Calculated properties

formula & symmetry & case & theory & remark & surface energy [J/m2] \\
\hline
In5N2P3 & Cm & (010) surface, 3.9 Å film & r2SCAN meta-GGA & - & 0.63 \\
Sc5Zn4Al & P4/mmm & (101) surface, 6.5 Å film & HSE06 hybrid DFT & doubtful: it includes the strain energy of another functional's geometry & 1.56 \\
BaFeO3 & I4/mmm & (101) surface & r2SCAN meta-GGA & - & 0.82 \\
pyrochlore Sc$_{2}$Si$_{2}$O$_{7}$ & - & (331) surface plane & r2SCAN+rVV10 & - & 2.00 \\
Ir1 Mg4 Pt1 Si2 & P-6m2 & (11-20) surface plane, film thickness 8.4 Å & DFT (PBEsol) & - & 1.36 \\
La1 N2 & Fm-3m & (110) surface plane, film thickness 4.1 Å & r2SCAN meta-GGA & - & -1.90 \\
Cr1 Fe3 Nb2 & P6$_{3}$/mmc & (10-10) surface plane, film thickness 8.3 Å & DFT (PBEsol) & - & 3.23 \\
C1 Fe1 Ga1 Y2 & P4/mmm & (110) surface plane, a half layer of Y termination above FeGaC & r2SCAN meta-GGA & - & 1.87 \\
S8 Sn1 Ti4 & R-3m & (0001) surface plane, a half layer of Sn termination above 4 S & r2SCAN meta-GGA & - & 0.15 \\
Be3 Te4 Zn1 & P-43m & (100) surface plane, a half layer of Be termination above 2 Te & r2SCAN meta-GGA & - & 0.62 \\
Ge1 Sc1 Te4 & Cmc2$_{1}$ & (021) surface plane & r2SCAN meta-GGA & - & 0.11 \\
Rh2BiSb & P-6m2 & (21-30) surface & r2SCAN+rVV10 & - & 1.31 \\
Ca1 Ga4 & C2/m & (021) surface plane & r2SCAN meta-GGA & - & 0.63 \\
Sb3AsS6 & Pmc21 & (010) surface, ending in S over Sb, S, S and Sb & r2SCAN+rVV10 & - & 0.36 \\
columbite-type MgNb$_{2}$O$_{6}$ & - & (310) surface plane & r2SCAN meta-GGA & - & 1.20 \\
γ-CuI & F-43m & (211) surface & r2SCAN meta-GGA & - & 0.17 \\